DFT results

| crystal | space group | case | functional | result |
|---|---|---|---|---|
| MnAu2Sn | Fm-3m | +1.5% uniaxial strain along [111], other dimensions held | MACE-MPA-0 (machine-learned potential) | E_strain 1.309 meV atom⁻¹; applied uniaxial stress (σ > 0 for tension) 1.429 GPa |
| MgZnO2 | R-3m | at 600 K | r2SCAN | median MFP of heat-carrying phonons 4.4 nm; κ-weighted median phonon speed 3.9 km/s; median relaxation time τ of the heat carriers 1.2 ps |
| layered LiRhO2 | R-3m | (11-20) surface, 9.1 Å film | N12-SX | calculated smallest valence-to-conduction band gap at the same k-point 1.149 eV |
| HfRu3B | Pm-3m | - | r2SCAN | E_surf for the lowest-energy termination of the most easily formed face 2.30 J m-2; work function of the most stable termination of the lowest-energy surface 2.57 eV |